Computed values

Within r²SCAN, Na6Cu9(PO4)8 (P-1) is found to have a unit cell volume (Z = 1) of 627.0 Å³.

Within PET-OMat-S+D3(BJ) (machine-learned potential), Cs2SnBrClI4 (I4mm) is found to have a unit cell volume of 740.8 Å³ and a number of atoms in the cell of 18.

Within GGA-PBEsol, TaCo4Au (F-43m) is found to have a unit cell volume of 291.7 Å³ and a number of formula units Z of 4.

Within r²SCAN+rVV10, MgAs4 (P41212) is found to have a unit cell volume (Z = 4) of 462.4 Å³.